Calculated properties

DFT-r2SCAN run on U3TiGe5(21-30) surface in P6_3/mcm finished: work function = 3.37 eV
DFT-r2SCAN run on Ni7PdSi8 in P-1, (010) surface, ending in Ni over Si and Ni finished: work function = 4.83 eV
DFT-r2SCAN run on BaPt2O6 in P-31m, (10-12) surface, ending in O over Pt finished: work function = 5.79 eV
DFT-r2SCAN run on Sr2Pt3AuSi4(001) surface in P-4m2, outermost layer half a plane of Sr, subsurface Pt finished: work function = 2.02 eV
DFT-r2SCAN run on Sc2WMn3(001) surface in C2/m, outermost layer half a plane of Mn, subsurface Sc finished: work function = 3.02 eV
DFT-r2SCAN run on V3Mn2C4(0001) surface in P-3m1 finished: work function = 4.45 eV
DFT-r2SCAN run on Mg2MnRh5B2(001) surface in P4/mbm, outermost layer Mg2MnB2, subsurface 5 Rh finished: work function = 2.99 eV
DFT-PBEsol run on scandium polonide (ScPo) in P6_3/mmc, (10-10) surface plane finished: work function = 3.59 eV
DFT-r2SCAN run on HoCuPb(0001) surface in P6_3mc, outermost layer half a plane of Ho, subsurface Cu finished: work function = 2.46 eV
DFT-r2SCAN run on LuCuAl4(118) surface in I4/mmm finished: work function = 4.01 eV
DFT-PBEsol run on Hf3Zr2CN4 in I4/mmm, (110) surface, 6.8 Å film finished: work function = 2.53 eV
DFT-r2SCAN run on Pd2Ag5 in C2/c, (001) surface, 11.0 Å film finished: work function = 4.28 eV
DFT-r2SCAN run on η2-CuAl(51-1) surface, outermost layer CuAl2, subsurface Cu3Al finished: work function = 4.67 eV
DFT-HSE06 run on SrCuZnGe2, (100) film, roughly 9 angstroms thick, using the ordered phase's crystallographic axes finished: work function = 3.83 eV
DFT-r2SCAN run on Th2AlH4(110) surface in I4/mcm, outermost layer Th2H4, subsurface 2 H finished: work function = 2.79 eV
DFT-PBEsol run on LaCr2Th2N6(110) surface in I4/mmm finished: work function = 3.45 eV
DFT-r2SCAN run on LaPdIn2(021) surface in Cmcm, outermost layer La, subsurface In finished: work function = 3.41 eV
SCAN+rVV10 run on NbPd2(110) surface in I4/mmm, thickness t = 4.7 Å finished: work function = 4.69 eV
DFT-r2SCAN run on Ti5FeSb3(10-10) surface in P6_3/mcm finished: work function = 4.33 eV
MGGAC run on SrPtGa(11-20) surface in P-6m2, thickness t = 10.8 Å finished: work function = 3.35 eV
DFT-r2SCAN run on HfTi2Ni4Sb4(001) surface in I-42m, outermost layer HfSb2, subsurface 2 Ni finished: work function = 4.26 eV
DFT-r2SCAN run on ordered YMg0.2Zn0.8(001) surface in P4/mmm, outermost layer Mg, subsurface Y finished: work function = 3.32 eV
DFT-r2SCAN run on YPdSi in Pmmn, (010) surface, ending in 2 Y over Pd finished: work function = 3.14 eV
DFT-r2SCAN run on Ti3P(001) surface in P4_2/n, outermost layer Ti (out of TiP), subsurface P (out of TiP) and Ti finished: work function = 3.87 eV